DFT results

Formula  Space group  Theory  Result
orthorhombic W₂Pt₃Pd  Pmm2  GGA-PBEsol  unit cell volume (Z = 1) 89.26 Å³; volume per atom 14.88 Å³
orthorhombic La₃CuZn₂CdSi₂  Amm2  r2SCAN meta-GGA  unit cell volume 402.2 Å³; number of atoms in the cell 18; volume per atom 22.34 Å³
cubic perovskite SrSnO₃  -  CHGNet 0.3.0 (machine-learned potential)  unit-cell volume (Z = 1) 69.65 Å³
hexagonal MoNbS₂Se₂  P6̄m2  PBE+D3(BJ)  cell volume 114.5 Å³; number of formula units Z 1
RbKTa2O6  Amm2  GGA-PBEsol  conventional cell volume (20 atoms) 257.8 Å³
trigonal CaMgSnTe₃  P3m1  r2SCAN+rVV10  unit cell volume (Z = 1) 180.7 Å³; volume per atom 30.11 Å³
tetragonal SrAgIn₂Ge  I4mm  r2SCAN meta-GGA  unit cell volume (10 atoms) 248.6 Å³
orthorhombic CdZn₃STe₃  Pmm2  Stillinger-Weber (force field)  volume of the conventional unit cell 218.5 Å³; number of formula units Z 1
δ-AuSn  P6₃/mmc  r2SCAN+rVV10  conventional cell volume 90.44 Å³; number of formula units Z 2; volume per atom 22.61 Å³
monoclinic ordered MoS₁.₅Te₀.₅  Cm  PBE+D3(BJ)  unit-cell volume 456.7 Å³; number of atoms in the cell 24; volume per atom 19.03 Å³
hexagonal LaRh₃Al₂  P6/mmm  PET-OMat-S (machine-learned potential)  unit cell volume (Z = 1) 106.4 Å³
CO2  Ima2  MACE-MPA-0 (machine-learned potential)  cell volume V 230.2 Å³; number of atoms in the cell 24
rhombohedral Ga₃AlN₂As₂  R3m  PET-OMat-S (machine-learned potential)  unit-cell volume (hexagonal axes) 412.6 Å³; number of atoms in the cell 24
monoclinic Ta₃PdSi₄  Pm  GGA-PBEsol  cell volume (8 atoms) 119.6 Å³
orthorhombic TiTa₂N₄  Cmcm  r2SCAN meta-GGA  unit-cell volume 296.0 Å³; number of atoms in the cell 28; volume per atom 10.57 Å³
half-Heusler LiZnP  -  HSEsol  cell volume V (Z = 4) 183.1 Å³; volume per atom 15.26 Å³